DFT results

At the r2SCAN+rVV10 level, the sodium calcium aluminum antimonide Na3Ca3AlSb4 (space group P6_3mc) (at 300 K) shows a frequency ω at which the normalized cumulative κ_L of 100 nm grains reaches 50% of 32 1/cm and a frequency ω at which the normalized cumulative κ_L of 100 nm grains reaches 90% of 104 1/cm.

At the r2SCAN+U level, CrSnO(BO3) (space group Pnma) (at 300 K) shows a frequency ω at which the normalized cumulative κ_L of 100 nm grains reaches 50% of 70 1/cm and a frequency ω at which the normalized cumulative κ_L of 100 nm grains reaches 90% of 237 1/cm.

At the r2SCAN+U level, Sr2Ni(SeO3)3 (space group P-1) (at 300 K) shows a frequency ω at which the normalized cumulative κ_L of 100 nm grains reaches 50% of 41 1/cm and a frequency ω at which the normalized cumulative κ_L of 100 nm grains reaches 90% of 134 1/cm.

At the r²SCAN level, Ca2BiGaO6 (space group P21/c) (at 600 K) shows a frequency ω at which the normalized cumulative κ_L of 100 nm grains reaches 50% of 74 1/cm and a frequency ω at which the normalized cumulative κ_L of 100 nm grains reaches 90% of 294 1/cm.

At the r²SCAN level, the calcium rhodium niobium oxide Ca2RhNbO6 (space group P2_1/c) (at 300 K) shows a frequency ω at which the normalized cumulative κ_L of 100 nm grains reaches 50% of 95 1/cm and a frequency ω at which the normalized cumulative κ_L of 100 nm grains reaches 90% of 276 1/cm.

At the r2SCAN+rVV10 level, Bi2Sn2Te5 (space group P-3m1) (at 300 K) shows a frequency ω at which the normalized cumulative κ_L of 100 nm grains reaches 50% of 40 1/cm and a frequency ω at which the normalized cumulative κ_L of 100 nm grains reaches 90% of 66 1/cm.

At the r²SCAN level, Y2ScN3 (space group P-3m1) (at 300 K) shows a frequency ω at which the normalized cumulative κ_L of 100 nm grains reaches 50% of 154 1/cm and a frequency ω at which the normalized cumulative κ_L of 100 nm grains reaches 90% of 360 1/cm.

At the r²SCAN level, the barium gallium fluoride BaGaF5 (space group P2_12_12_1) (at 300 K) shows a frequency ω at which the normalized cumulative κ_L of 100 nm grains reaches 50% of 47 1/cm and a frequency ω at which the normalized cumulative κ_L of 100 nm grains reaches 90% of 144 1/cm.

According to r2SCAN+rVV10, the copper indium tin selenide CuInSnSe4 (space group I-4) (at 300 K) has a frequency ω at which the normalized cumulative κ_L of 100 nm grains reaches 50% of 38 1/cm and a frequency ω at which the normalized cumulative κ_L of 100 nm grains reaches 90% of 65 1/cm.

At the r2SCAN+rVV10 level, K2MoO2S2 (space group C2/c) (at 300 K) shows a frequency ω at which the normalized cumulative κ_L of 100 nm grains reaches 50% of 44 1/cm and a frequency ω at which the normalized cumulative κ_L of 100 nm grains reaches 90% of 119 1/cm.

According to r²SCAN, RhSi2O(PO4)3 (space group P321) (at 600 K) has a frequency ω at which the normalized cumulative κ_L of 100 nm grains reaches 90% of 341 1/cm.

At the r²SCAN level, SrBiSbO6 (space group P-31c) (at 600 K) shows a frequency ω at which the normalized cumulative κ_L of 100 nm grains reaches 50% of 66 1/cm and a frequency ω at which the normalized cumulative κ_L of 100 nm grains reaches 90% of 189 1/cm.

At the r²SCAN level, the cobalt gallium vanadium selenide CoGaV3Se8 (space group R3m) (at 600 K) shows a frequency ω at which the normalized cumulative κ_L of 100 nm grains reaches 50% of 51 1/cm and a frequency ω at which the normalized cumulative κ_L of 100 nm grains reaches 90% of 81 1/cm.

According to r²SCAN, the praseodymium thorium sulfide Pr2ThS5 (space group Pnma) (at 600 K) has a frequency ω at which the normalized cumulative κ_L of 100 nm grains reaches 50% of 45 1/cm and a frequency ω at which the normalized cumulative κ_L of 100 nm grains reaches 90% of 116 1/cm.

According to r²SCAN, the aluminum chromium sulfide AlCrS3 (space group Pnma) (at 300 K) has a frequency ω at which the normalized cumulative κ_L of 100 nm grains reaches 50% of 101 1/cm and a frequency ω at which the normalized cumulative κ_L of 100 nm grains reaches 90% of 185 1/cm.

According to r2SCAN+rVV10, BaLa2MnSe5 (space group I4/mcm) (at 300 K) has a frequency ω at which the normalized cumulative κ_L of 100 nm grains reaches 50% of 41 1/cm and a frequency ω at which the normalized cumulative κ_L of 100 nm grains reaches 90% of 126 1/cm.